First-principles data

We ran r²SCAN with HSE06 band edges on substitutional lithium on the cadmium site (Li(Cd)) in ordered Mg0.25Cd0.75O (space group P-43m) (in the growth regime where the defect forms most readily) and found that its formation energy with Fermi level at valence band top (charge +1) is 1.47 eV, its formation energy with Fermi level at valence band top (charge 0) is 1.83 eV and its formation energy with Fermi level at valence band top (charge -1) is 2.43 eV. We ran r²SCAN with HSE06 band edges on a Tm dopant on a Cu site in chalcopyrite CuGaSe₂ (space group I-42d) (in the growth that favours it most) (remark: further charges may be stable) and found that its formation energy with Fermi level at valence band top (charge +2) is 1.04 eV, its formation energy with Fermi level at valence band top (charge +1) is 2.35 eV and its formation energy with Fermi level at valence band top (charge 0) is 3.66 eV. We ran HSE06 hybrid DFT on ordered Sn0.5Ge0.5F3 (space group Fm-3m) and found that its calculated band gap is 4.9 eV. We ran r²SCAN+rVV10 on C12H8AgAsF6N4S (space group P-1) and found that its nearest neighbours (C–H) is 1.08 Å, its nearest neighbours (C–N) is 1.32 Å, its nearest neighbours (C–S) is 1.71 Å, its nearest neighbours (As–F) is 1.74 Å and its nearest neighbours (Ag–N) is 2.23 Å.